Task: estimate the SevenNet-0 (machine-learned potential) result for HfFe6Ir (P4/mmm) (remark: doubtful: it relaxed to a cell whose proportions differ from the given one's by over 8%).
Answer: volume of the conventional unit cell (8 atoms) 104.0 Å³ and volume per atom 13.00 Å³

Q: What does HSE06 give for SiGe2P4 (Fd-3m, No. 227)?
A: The cell volume V (Z = 8) is 1024 Å³.

Task: estimate the HSE06 result for Mg2HgZnTe4 (P3m1, No. 156).
Answer: unit cell volume 263.7 Å³ and number of formula units Z 1

Task: estimate the PET-OMat-S (machine-learned potential) result for Ir2Ga2Sn (P-3m1, No. 164).
Answer: unit cell volume (5 atoms) 89.25 Å³

Task: estimate the MACE-MPA-0 (machine-learned potential) result for Fe2Co2PtNi3 (P4mm, No. 99).
Answer: volume of the unit cell (8 atoms) 95.29 Å³

Q: What does HSE06 give for CdHgSe2 (R-3m)?
A: The conventional cell volume (hexagonal axes, 12 atoms) is 279.9 Å³ and the volume per atom is 23.32 Å³.

Task: estimate the r2SCAN result for Lu2Sc3AgSe8 (R3m).
Answer: unit-cell volume (hexagonal axes) 1105 Å³ and number of atoms in the cell 42

Q: What does r2SCAN give for KGaAs4 (Pnma)?
A: The unit cell volume is 619.0 Å³ and the number of atoms in the cell is 24.

Q: What does r2SCAN give for BaTaH7 (P2_1, No. 4)?
A: The cell volume is 193.0 Å³ and the number of atoms in the cell is 18.

Q: What does r2SCAN give for CeRhC2 (P4_3, No. 78)?
A: The unit cell volume is 235.4 Å³ and the number of formula units Z is 4.

Task: estimate the r2SCAN result for PdBi2 (Pa-3, No. 205).
Answer: cell volume V 310.8 Å³, number of atoms in the cell 12 and volume per atom 25.90 Å³

Task: estimate the PET-OMat-S (machine-learned potential) result for Y2Cu2O5 (P4_2/m, No. 84).
Answer: unit cell volume 217.2 Å³, number of formula units Z 2 and volume per atom 12.07 Å³

Task: estimate the r2SCAN result for Cr4Si3 (Cmcm, No. 63).
Answer: conventional cell volume 360.1 Å³ and number of formula units Z 4

Q: What does PET-MAD-S 1.6 (machine-learned potential) give for CaF2-type CoSi2?
A: The volume of the conventional unit cell is 149.7 Å³ and the number of formula units Z is 4.

Task: estimate the LDA result for YSc2AlN4 (Pmmm, No. 47).
Answer: conventional cell volume 88.29 Å³ and number of formula units Z 1

Task: estimate the r2SCAN result for Ge2BiGaSe5 (Cm).
Answer: conventional cell volume (18 atoms) 504.6 Å³

Task: estimate the r2SCAN+D4 result for ordered AlSe0.75S0.25 (P3m1, No. 156).
Answer: conventional cell volume 194.2 Å³ and number of atoms in the cell 8

Q: What does r2SCAN+rVV10 give for Ge2P2Te5 (P-3m1)?
A: The unit cell volume (9 atoms) is 236.0 Å³.

Task: estimate the r2SCAN result for Nb2Mo3 (I4/mmm, No. 139).
Answer: unit-cell volume 164.8 Å³ and number of formula units Z 2

Task: estimate the PBE result for Ge2Sb2Se5 (Cm, No. 8).
Answer: cell volume (Z = 2) 486.1 Å³

Q: What does SevenNet-0 (machine-learned potential) give for Ni2Cu2Ge (P-3m1, No. 164)?
A: The unit cell volume (Z = 1) is 65.09 Å³.

Task: estimate the HISS result for Ba3La6CoCu2 (P-31m, No. 162).
Answer: cell volume (12 atoms) 493.4 Å³

Task: estimate the vdW-DF-cx result for Ca2PdH4 (I4/mmm).
Answer: unit cell volume (14 atoms) 168.5 Å³

Q: What does r2SCAN give for IrNiSn4 (R-3m, No. 166)?
A: The unit cell volume (hexagonal axes) is 374.5 Å³, the number of atoms in the cell is 18 and the volume per atom is 20.81 Å³.

Q: What does PBE give for LaPt (Cmcm, No. 63)?
A: The unit cell volume (Z = 4) is 204.5 Å³ and the volume per atom is 25.56 Å³.

Q: What does HSEsol give for Ca3In2O6 (Pmc2_1, No. 26)?
A: The unit cell volume is 567.2 Å³ and the number of atoms in the cell is 44.

Q: What does r2SCAN+rVV10 give for CaPb31Se32 (Pm-3m, No. 221)?
A: The conventional cell volume (64 atoms) is 1853 Å³.

Q: What does PBEsol give for NiTe2 (Pnma, No. 62)?
A: The volume of the unit cell (Z = 4) is 261.5 Å³ and the volume per atom is 21.79 Å³.

Task: estimate the HSE06 result for SrCdSn2O6 (R3).
Answer: unit-cell volume (hexagonal axes) 384.0 Å³, number of formula units Z 3 and volume per atom 12.80 Å³

Q: What does r2SCAN+rVV10 give for ordered ZrS0.2Se1.8 (P3m1, No. 156)?
A: The conventional cell volume (15 atoms) is 380.1 Å³ and the volume per atom is 25.34 Å³.

Task: estimate the LDA+U result for cubic LaScO3.
Answer: unit-cell volume (Z = 1) 63.29 Å³ and volume per atom 12.66 Å³

Q: What does PET-MAD-S 1.6 (machine-learned potential) give for Ga4AlSb5 (R3m, No. 160)?
A: The cell volume V (hexagonal axes) is 871.1 Å³ and the number of formula units Z is 3.